Crystal  Symmetry  System  Theory  Result
SnAgBa  P6₃/mmc, no. 194  -  r²SCAN  principal component of the electric field gradient at the tin site -9.73 ×10²¹ V/m²; electric field gradient asymmetry η at the tin nucleus 0.00
Li2MgSiSe4  I-4  -  HSE06  lowest zone-center optical phonon frequency (negative if imaginary) 71.41 cm⁻¹
wurtzite cadmium oxide  P6₃mc, no. 186  300 K  r²SCAN  upper cut-off frequency enclosing 50% of the integrated spectral thermal conductivity κ(ω) for 100 nm grains 67 cm⁻¹; upper cut-off frequency enclosing 90% of the integrated spectral thermal conductivity κ(ω) for 100 nm grains 153 cm⁻¹
barium orthoborate  R3̄c, no. 167  electrons as charge carriers  r2SCAN with spin–orbit coupling  Seebeck coefficient at 600 K and a carrier concentration of 1e+18 cm⁻³ -625 uV/K; Seebeck coefficient at 600 K and a carrier concentration of 1e+19 cm⁻³ -431 uV/K; Seebeck coefficient at 600 K and a carrier concentration of 1e+20 cm⁻³ -265 uV/K; Seebeck coefficient at 600 K and a carrier concentration of 1e+21 cm⁻³ -142 uV/K
BaNi3Sb2  C2/m  -  r²SCAN  spectral reflectance R(λ) at 450 nm 35 %; spectral reflectance R(λ) at 550 nm 39 %; spectral reflectance R(λ) at 633 nm 44 %; spectral reflectance R(λ) at 650 nm 44 %
K3Ac2ScS6  C2/m  -  r2SCAN+rVV10  hole mass along the a-axis 1.9 m₀; hole mass along the b-axis 1.9 m₀; out-of-plane hole effective mass (⊥ ab) 5.1 m₀
Ca2CdO3  Immm  -  vdW-DF-cx  theoretical minimum vertical band gap 2.555 eV
iron thioaluminate  Fd3̄m, no. 227  -  r²SCAN  E_f -1.04 eV/atom